Calculated properties

Q: What does BEEF-vdW give for Ba2GeS2Se2 (P21/m)?
A: The average electron effective mass is 0.49 m_e.

Q: What does r²SCAN give for T2-phase NbNaO3?
A: The average electron effective mass is 0.47 m_e.

Task: estimate the r2SCAN+rVV10 result for Ba2Ag2TeSe2 (C2/m).
Answer: average electron effective mass 0.27 m_e

Q: What does r2SCAN+rVV10 give for Sc2Te3 (P-31c)?
A: The average electron effective mass is 1.10 m_e.

Q: What does r2SCAN+U give for CrInTeO6 (P-31c)?
A: The average electron effective mass is 0.37 m_e.

Task: estimate the r²SCAN result for double perovskite NbLa2LiO6 (+0.5% [001] uniaxial strain).
Answer: average electron effective mass 2.14 m_e

Q: What does v2-sregTM give for C5H12S4 (I-4) (remark: doubtful)?
A: The average electron effective mass is 1.87 m_e.

Task: estimate the r2SCAN+rVV10 result for BaNaSbS3 (P2_1/c).
Answer: average electron effective mass 0.63 m_e

Task: estimate the PBEsol result for AlGa3PAs3 (P3m1) (+2% (10-10) biaxial strain, out-of-plane dimension fixed).
Answer: average electron effective mass 0.05 m_e

Task: estimate the r2SCAN+D3(BJ) result for K2Fr4I5Br (C2/m).
Answer: average electron effective mass 0.34 m_e

Task: estimate the r2SCAN+rVV10 result for PuSr2KBr8 (P2/m).
Answer: average electron effective mass 35.00 m_e

Task: estimate the r²SCAN result for AgPdPtO4 (Imma).
Answer: average electron effective mass 0.84 m_e